Simulation summary

In<sub>2</sub>Se<sub>3</sub> (space group Imm2), F-for-Se substitution (FSe), on the 2a site, fractional coordinates 0, 0, 0.28 by DD-RSH-CAM (remark: further charges may be stable) -> ε(−1/+1) − E<sub>v</sub> 1.43 eV, E<sub>c</sub> − ε(−1/+1) 0.02 eV